{"formula": "DyAgSb2", "sg": "P4/nmm, No. 129", "xc": "r2SCAN meta-GGA", "unit cell volume (Z = 2) [Å³]": 195.8, "volume per atom [Å³]": 24.47}